formula, symmetry, system, functional, remark, result
KMnTiCl6, C2/c, -, r2SCAN+U+rVV10, -, n(K 3p) per atom summed over filled states 6.0; centroid of the occupied K 3p PDOS (E_VBM = 0) -12.72 eV; n(Mn 3d) per atom summed over filled states 5.2; centroid of the occupied Mn 3d PDOS (E_VBM = 0) -3.43 eV; n(Ti 3d) per atom summed over filled states 2.4; centroid of the occupied Ti 3d PDOS (E_VBM = 0) -2.58 eV
ScRhAu2, I4/mmm, -, DFT-r2SCAN, -, Sc 3d partial density of states at the Fermi level per eV per Sc atom 0.38; Rh 4d partial density of states at the Fermi level per eV per Rh atom 0.33; Au 5d partial density of states at the Fermi level per eV per Au atom 0.038
Co2C, Pnnm, "uniaxial [100] strain of -2.25%, laterally clamped", DFT-r2SCAN, "doubtful: the average over energy may be far from the value at the Fermi level itself, and can even change the other way", density of electronic states g(E) within roughly 0.2 eV on either side of the Fermi level 0.829 states/eV per atom
Cu2CoScO5, Cmce, -, r2SCAN+U, -, mass per unit volume 5.51 g/cm3; formation energy with respect to competing phases 54 meV atom⁻¹
Ti2TaGe, P4/mmm, -, DFT-r2SCAN, -, avg. Bader charge (Ti) 1.01 e; avg. Bader charge (Ta) -0.64 e; avg. Bader charge (Ge) -1.39 e
Ba8CaAu4, C2/m, -, DFT-r2SCAN, -, C11 23.5 GPa; C12 9.7 GPa; C13 9.1 GPa; C22 23.7 GPa; C23 10.2 GPa; C33 22.9 GPa
MgPtZn11, C2/m, -, DFT-r2SCAN, -, hyperbolic bandwidth 0.00 eV; average interband contribution to Im(ε) in the 800–2500 nm range 67
Sc12Ni6Ga, Im-3, -, DFT-r2SCAN, -, Ni quadrupolar coupling constant CQ (absolute value) 28.1 MHz; max. NQR freq. (Ni) 15.4 MHz; EFG tensor eigenvalue Vzz for Ga 0.00 ×10²¹ V/m²
Ba2UTe4, Pbam, -, r2SCAN+rVV10, -, n(Ba 5p) per atom summed over filled states 6.0; centroid of the occupied Ba 5p PDOS (E_VBM = 0) -13.28 eV; n(U 6d) per atom summed over filled states 2.3; n(U 5f) per atom summed over filled states 2.9; centroid of the occupied U 5f PDOS (E_VBM = 0) -0.71 eV; n(Te 5s) per atom summed over filled states 1.8
La8Cu2In, C2/m, -, DFT-r2SCAN, -, "optical dielectric constant (real part, 633 nm) -11; imaginary part of the dielectric constant at a wavelength of 633 nm 23"
Mg4Sn3Se5Te2, R3m, -, DFT-PBEsol, -, formation energy from the elements -0.8 eV atom⁻¹
MnCr4Ir4, Imm2, -, MACE-MPA-0 (machine-learned potential), not the ground state, G_Hill 127.2 GPa; aggregate Young's modulus Y (VRH) 308.4 GPa; isotropic Poisson ratio (VRH) 0.212; longitudinal sound velocity vl (polycrystalline) 4.919 km/s; S-wave velocity of the polycrystalline material 2.973 km/s; θD^el 413.7 K
Ra2CePtO6, P63/mmc, -, r2SCAN+U, -, net spin moment 0.0 μB/atom
YCoF6, C2, -, r2SCAN+U, -, volume 14 A^3/atom
Ag2CuMgF6, P21/c, -, DFT-r2SCAN, -, me* along b 8.4 m₀; conduction-band effective mass along a 13 m₀
Y4Ir, I4/m, -, DFT-r2SCAN, -, maximum spin moment within an atomic sphere 0.10 μ_B; min E(other magnetic orders) − min E(altermagnetic orders) -13 meV per magnetic atom
HfOsGe, P-62m, -, DFT-r2SCAN, -, net spin moment 0.0 μB/atom
K3PaV2Se6, C2/m, -, r2SCAN+rVV10, -, energy above the ground-state hull 0.0 meV atom⁻¹; atomization energy per atom 4.41 eV atom⁻¹; mass per unit volume 5.03 g/cm3; formation enthalpy with spin-orbit coupling -1.436 eV atom⁻¹
SrCa5Te6, C2/m, at 600 K, r2SCAN+rVV10, -, median phonon mean free path for heat conduction 24 nm; median group velocity vg of the heat carriers 2.0 km/s; median relaxation time of heat-carrying phonons 11 ps
YScO3, Ibca, "O vacancy (V_O), Wyckoff site 16f, x = 0.12, y = 0.11, z = 0.16", DFT-HSE06, further charges may be stable, photoluminescence linewidth at room temperature for recombination of a valence-band hole with the defect in charge state +1 0.65 eV
C9H6O2, P-1, -, r2SCAN+rVV10, -, avg. Bader charge (C) 0.14 e; avg. Bader charge (O) -1.24 e
La2PdSn8, P4/mmm, -, DFT-r2SCAN, -, volume-specific absorption cross-section σ_abs/V of a small sphere in H₂O (400–700 nm) 13 μm²/μm³; volume-specific absorption cross-section σ_abs/V of a small sphere in H₂O (700–1350 nm) 2.5 μm²/μm³
Ni2Cd3, P-3m1, -, MS-B86bl, -, volume 17 A^3/atom
WMnCoIr, Pmmm, -, DFT-r2SCAN, -, volume 13 A^3/atom